First-principles data

crystal  symmetry  case  functional  remark  result  experiment
Ba2NdAlO5  P21  -  DFT-r2SCAN  -  bulk elastic modulus 67 GPa  -
SrCN<sub>2</sub>(01-12) on top of ScAl<sub>3</sub>N<sub>4</sub>(010) [wurtzite (11-20)]  -  -  r2SCAN+rVV10  -  work of interfacial separation 0.952 J/m^2; smallest cross-interface atomic separation 1.91 angstrom; interfacial dipole -1.05 eV  -
La<sub>3</sub>NiAu<sub>3</sub>  Imm2  -  DFT-r2SCAN  -  mean Bader basin volume V<sub>Bader</sub> of La 23.4 Å3; mean Bader basin volume V<sub>Bader</sub> of Ni 17.9 Å3; mean Bader basin volume V<sub>Bader</sub> of Au 29.9 Å3  -
BiCrBr<sub>6</sub>  C2  -  r2SCAN+U+rVV10  -  hole effective mass along a direction 10° from [101] 1.5 m_e; effective hole mass parallel to b 3.9 m_e; hole effective mass along a direction 12° from [10−1] 9.2 m_e  -
K2CuFe(CN)6  C2/m  -  DFT-HSE06  -  maximum absolute site-projected moment within Cu spheres 0.77 Bohr magnetons  -
MgTa<sub>2</sub>S<sub>4</sub>  Imm2  n-type conduction  r2SCAN+SOC  The undoped crystal's own electrons and holes change the coefficient by 10 μV/K or more up to 10¹⁸ per cm³ at 300 K, up to 10¹⁹ at 600 K and up to 10²⁰ at 900 K, and the second set's often at heavier doping and lower temperature too. Those values hang on the gap, and on giving electrons and holes the same relaxation time. r2SCAN usually makes a gap too narrow. HSE06 gives these bands a gap of 0.48 eV  maximum S²σ/τ at 300 K for abs(S) ≥ 100 μV/K 16 ×10¹⁰ W/(m K² s)  -
Ti<sub>2</sub>Ni<sub>2</sub>PtCuAl<sub>2</sub>  P-4m2  -  DFT-r2SCAN  -  interband part of Im ε(ω) at a photon energy of 3 eV 18; interband part of Im ε(ω) at a photon energy of 5 eV 9.0  -
ThS  P63/mmc  (10-10) surface  DFT-r2SCAN  -  WF 3.1 eV  ThS (Fm-3m): work function 3.4 eV (Richardson value, A = 100 A/cm2K2, thermionic emission)
RbTaCl<sub>6</sub>  R-3m  -  r2SCAN+rVV10 shifted to the HSE06 gap  -  n<sub>⊥c</sub> (λ = 589 nm) 1.99; refractive index along the c axis at 589 nm 1.98  -
Mn<sub>3</sub>Si  Fm-3m  -  DFT-PBEsol  -  spin moment per Mn atom 1.94 Bohr magnetons  ordered moment 0.19 μB (DO3, for Mn, A,C site)
Au3In  Pmmn  (100) surface, ending in Au3In over Au3In  DFT-r2SCAN  -  tensile surface stress τ averaged over in-plane directions 3.7 N/m  -
Y<sub>3</sub>Mg<sub>3</sub>Pt<sub>2</sub>Al  P-62m  -  DFT-r2SCAN  -  interband part of Im ε(ω) at a photon energy of 3 eV 8.9; interband part of Im ε(ω) at a photon energy of 5 eV 6.3  -
ordered ScSb<sub>0.25</sub>As<sub>0.75</sub>  Cmmm  -  DFT-r2SCAN  -  average volume per atom 22 Å3/atom  -
Ti<sub>2</sub>V<sub>4</sub>Al<sub>3</sub>C<sub>3</sub>  C2/c  -  DFT-r2SCAN  -  average volume per atom 12 Å3/atom  -
P-4m2 Ga2AsP(001) [zincblende (100)] on P4/nmm SrTiN2(001)  -  -  r2SCAN+rVV10 with HSE06 band edges  -  valence band offset ΔE<sub>v</sub> (positive if lower in SrTiN<sub>2</sub>) 0.902 eV; conduction band offset ΔE<sub>c</sub> (positive if lower in SrTiN<sub>2</sub>) 0.744 eV  -
YCu<sub>4</sub>ZnGa<sub>2</sub>  R-3m  -  DFT-r2SCAN  metallic, and in good metals electrons carry most of the heat  Pugh ratio (K/G) 2.87; speed of longitudinal sound waves 4.54 km s⁻¹; speed of sound (transverse waves) 2.22 km s⁻¹; average sound velocity 2.49 km s⁻¹; T<sub>Debye</sub> 299 K; minimum lattice contribution to the thermal conductivity 0.81 W/mK  -